Computed values

Formula & Space group & System & Theory & Remark & Result \\
\hline
monoclinic HfO$_2$ & - & nearest-neighbor C$_\text{O}$–Cu$_\text{i}$ pair & HSE & C_O–Cu_i(+7) may not be converged; C_O–Cu_i(+5) may not be converged; a level of C_O–Cu_i may be missing & (7+/5+) charge transition level above the VBM 1.90 eV; (7+/5+) charge transition level below the CBM 3.79 eV \\
AlZnNi$_3$La & #10 & - & r²SCAN & - & stiffness matrix element C$_{46}$ -8.6 GPa \\
TaO$_2$(110) on Pb$_2$O$_3$(10$\bar{2}$) & - & - & r²SCAN+rVV10 with HSE06 band edges & this method failed a lab check: a barrier's change between two metals on one substrate & n-type Schottky barrier height 1.15 eV; p-type Schottky barrier height 0.84 eV \\
Ni$_5$Cr & #65 & cell parameters taken from WNi$_5$ & r²SCAN & - & lowest zone-centre optic mode frequency (negative when imaginary) 181.7 1/cm \\